DFT results

mBEEF predicts that Cd2Zn2S3Se (Amm2, No. 38) has an energy of formation of -0.8 eV/atom.

r²SCAN+rVV10 gives cubic TbHg(111) on orthorhombic OsAs2(010) (remark: this method failed a lab check: work of separation) a work of separation of 3.05 J/m².

DFT-r2SCAN gives BaCuAl (Pnma, No. 62) a mean Bader charge (Ba) of 1.05 e, a mean Bader charge (Cu) of -1.16 e and a mean Bader charge (Al) of 0.11 e.

r²SCAN+rVV10 predicts that tetragonal FeNi(100) on tetragonal CdSnAs2(110) has a shortest distance across of 2.33 Å and an interface dipole of -0.0681 eV.

DFT-r2SCAN gives beta-lanthanum pentaborate a calculated least direct gap of 5.44 eV.

r²SCAN+SOC gives Ba2Au3Ga4Ge (P-4m2, No. 115) a density of states within about 0.4 eV of the Fermi level of 0.467 states/eV per atom.

MACE-MPA-0 (machine-learned potential) predicts that FeAuF6 (R-3, No. 148) (remark: without LO-TO splitting) has a top optical phonon of 573 cm-1.

DFT-r2SCAN predicts that Cu2HgSiSe4 (I-42m, No. 121) has a distance to the next valence band of 0.00 eV.

r²SCAN+rVV10 gives Sr2Pd2As (C2/m, No. 12) a field gradient Vzz (As) of -9.48 ×10²¹ V/m², a field gradient's asymmetry (As) of 0.60, a quadrupole coupling size (As) of 71.3 MHz and a highest NQR line (As) of 37.7 MHz.

r²SCAN+rVV10 gives ScInSe3 (Cmc21, No. 36) a lattice thermal conductivity along a at 300 K by the Boltzmann equation in r2SCAN of 6.19 W/(m K), a lattice thermal conductivity along b at 300 K by the Boltzmann equation in r2SCAN of 0.94 W/(m K), a lattice thermal conductivity along c at 300 K by the Boltzmann equation in r2SCAN of 4.66 W/(m K), a free path beyond which half of the heat is carried at 300 K by the Boltzmann equation in r2SCAN of 61.5 nm, a mean lattice thermal conductivity with one isotope of each element at 300 K by the Boltzmann equation in r2SCAN of 3.98 W/(m K) and a share of the heat-carrying phonons' scattering that is by four-phonon collisions at 300 K by the Boltzmann equation in r2SCAN of 11.1 %.

DFT-r2SCAN predicts that ordered TiGe1.5Si0.5 (Pmma, No. 51) has an electrons per atom (filled shells, Ti 3d) of 3.1, a band centre from the Fermi level (filled shells, Ti 3d) of -2.35 eV, an electrons per atom (filled shells, Ge 4s) of 1.4, a band centre from the Fermi level (filled shells, Ge 4s) of -9.33 eV, an electrons per atom (filled shells, Ge 4p) of 2.8 and a band centre from the Fermi level (filled shells, Ge 4p) of -4.27 eV.

DFT-r2SCAN predicts that NaGdS2 (sodium gadolinium sulfide) (R-3m, No. 166) has an elastic constant (C11) of 110 GPa, an elastic constant (C12) of 28.7 GPa, an elastic constant (C13) of 23.9 GPa, an elastic constant (C33) of 67.1 GPa, an elastic constant (C44) of 26.1 GPa and an elastic constant (C14) of 3.8 GPa.

PBEsol, with HSE06's band energies predicts that chalcopyrite-type LiPN2 has an acoustic phonons' share of the electrons' resistance, to the nearest 5% of 20 %, a momentum relaxation time of electrons of 76 fs, an electron mobility from full matrix elements, along the best axis of 320 cm²/(V s), a size of the Seebeck coefficient with 10¹⁸ electrons per cm³, by that model of 340 μV/K, an electrons' density-of-states mass on HSE06's bands of 0.44 mₑ and an electron mobility in the basal plane, where the crystal is tetragonal, trigonal or hexagonal of 300 cm²/(V s).

DFT-r2SCAN predicts that La(SeO3)Cl (Pnma, No. 62) has a mean Bader charge (La) of 2.26 e, a mean Bader charge (Se) of 2.11 e, a mean Bader charge (Cl) of -0.76 e and a mean Bader charge (O) of -1.20 e.

r²SCAN + spin-orbit coupling predicts that electrons in quartz-type BAsO4 (P3121) has a Seebeck coefficient at 900 K (doping 1e+18 per cm³) of -576 μV/K, a Seebeck coefficient at 900 K (doping 1e+19 per cm³) of -379 μV/K and a Seebeck coefficient at 900 K (doping 1e+20 per cm³) of -191 μV/K.

HSE06 with spin-orbit coupling gives Zn3BeSe4 (I-42m, No. 121) a calculated band gap of 2.9 eV.

r²SCAN shifted to the HSE06 gap predicts that NaDyCu2F8 (I422, No. 97) has a refractive index at 589 nm (across c) of 1.48 and a refractive index at 589 nm (along c) of 1.51.

MACE-MPA-0 (machine-learned potential) predicts that HfPt6Ag (Cmmm) (Cmmm order) has a shear modulus (Hill average) of 73.91 GPa, a Young's modulus (Hill average) of 197.7 GPa, a highest zone-centre vibration of the computed cell of 176.7 cm⁻¹, an energy relative to the P4/mmm order of 15.83 meV/atom, a Poisson's ratio (Hill average) of 0.338 and a longitudinal speed of sound in a polycrystal of 4.028 km/s.

r²SCAN+rVV10 predicts that R-3m As(0001) on I-42d ZnGeP2(110) (remark: this method failed a lab check: work of separation) has a work of separation of 0.34 J/m².

DFT-r2SCAN predicts that Ti2Pd9In (P4/mmm, No. 123) has a wavelength (dip in reflectance) of 460 nm and a reflectance (dip in reflectance) of 61 %.

DFT-r2SCAN predicts that Ba2Au3ZnGa4 (P-4m2) has an elastic constant (C11) of 105 GPa, an elastic constant (C13) of 56.5 GPa, an elastic constant (C33) of 83.6 GPa and an elastic constant (C66) of 13.4 GPa.

PBEsol+DMFT predicts that Mn3CoGa4 (P4/mmm, No. 123) has a largest lasting moment of a d shell in the paramagnet of 2.557 μB and a largest instantaneous moment of a d shell of 2.969 μB.

r²SCAN+U predicts that the BaNd2CoO5(011) surface (Immm, No. 71) (half a layer of Ba termination above O) (remark: 4f levels left out) has an empty surface states below conduction bottom of 0.13 eV and a tensile surface stress averaged over directions of 0.8 N/m.

r²SCAN+rVV10 predicts that a nanosheet of BSe (boron monoselenide) (two layers, turned 180°, Se over a hollow) has a binding energy of the two layers of 0.255 J/m².

DFT-r2SCAN predicts that Co3In2Ge2 (C2/m) has a mean Bader basin volume (Co) of 12.9 Å³, a mean Bader basin volume (In) of 19.8 Å³ and a mean Bader basin volume (Ge) of 16.6 Å³.

DFT-r2SCAN gives Sc6O5 (C2/m, No. 12) an energy of formation of -2.9 eV/atom.

DFT-r2SCAN gives Li4TaO4 (I4/m, No. 87) a states at the Fermi level per eV per atom of its element (Ta 5d) of 0.14 and a states at the Fermi level per eV per atom of its element (O 2p) of 0.009.

rVV10 predicts that PN2F5 (P1, No. 1) (at 1.5 GPa) (remark: doubtful) has a lattice constant a of 4.509 Å, a lattice constant b of 4.771 Å, a lattice constant c of 5.332 Å and a change in volume of -11.88 %.

DD-r²SCANH gives InAlTe3 (Cc, No. 9) a calculated band gap of 1.8 eV.

DFT-r2SCAN gives Ca3Al4Si6 (P-3m1, No. 164) a volume of 21 Å³/atom.

DFT-r2SCAN gives Ag6AuIn (P4/mmm, No. 123) a mean Bader basin volume (Ag) of 17.4 Å³, a mean Bader basin volume (Au) of 20.2 Å³ and a mean Bader basin volume (In) of 18.1 Å³.

r²SCAN+rVV10 gives C15H12ClN3O5 (P21, No. 4) a mean electron mass of 3.60 m_e.